DFT results

Au1 Cs1 S1 (Cmcm, #63) / PET-OMAD-S (machine-learned potential) / unit cell volume 389.2 Å³ / number of atoms in the cell 12